formula	symmetry	system	functional	result	experimental value
Mg2MnN3	P-1, No. 2	-	PBEsol+DMFT	coefficient of the T-linear term in the electronic heat capacity 14.250 mJ/(mol K²)	-
CaMgTe2	P4/mmm, No. 123	-	GGA-PBEsol	directionally averaged linear coefficient of thermal expansion (CTE) at 300 K 21.69 ppm/K; heat-capacity-weighted average of the mode Grüneisen parameters at 300 K 2.064; Cp(300 K) 100.36 J/(mol K); entropy (298.15 K) 168.20 J/(mol K)	-
MgNi3(0001) surface	P63/mmc, No. 194	4.1 Å thick layer	PBEsol+DMFT	coefficient of the T-linear term in the electronic heat capacity 62.28 mJ/(mol K²)	-
TaRhCoPt	Pmmm, No. 47	+1% uniaxial strain parallel to [001]	PBEsol+DMFT	coefficient of the T-linear term in the electronic heat capacity 13.032 mJ/(mol K²)	-
La2YZnTe5	Cmc21, No. 36	-	r²SCAN+rVV10	ΔE_hull 58 meV atom⁻¹; cohesive energy per atom 4.52 eV/atom; DOS at EF 0.24 per eV per atom; unrenormalized Sommerfeld coefficient γ0 5.13 mJ/(mol K²); mass density 6.47 g/cm^3; E_form (SOC) -1.512 eV/atom	-
ζ-Mn2N	-	-	r²SCAN	V(300 K) 11.28 A^3/atom; ρ(300 K) 6.08 g/cm^3; bulk modulus K0 in the static approximation 110 GPa; bulk modulus at 0 K 108 GPa; bulk modulus at 300 K 106 GPa; heat capacity Cp at 300 K 65.4 J/(mol K)	Mn2N (phase not stated): density = 6.51 g/cm³ (X-ray)
Ba2Zn4Al3Sn	P-4m2	-	r²SCAN	ΔE_hull 74 meV atom⁻¹; cohesive energy per atom 2.69 eV/atom; DOS at EF 0.40 per eV per atom; unrenormalized Sommerfeld coefficient γ0 9.4 mJ/(mol K²); mass density 5.26 g/cm^3; E_form (SOC) -0.293 eV/atom	-
SrMg3Ir	Pm-3m, No. 221	-	r²SCAN	ΔE_hull 40 meV atom⁻¹; cohesive energy per atom 3.06 eV/atom; DOS at EF 0.46 per eV per atom; unrenormalized Sommerfeld coefficient γ0 5.35 mJ/(mol K²); mass density 4.52 g/cm^3; E_form (SOC) -0.239 eV/atom	-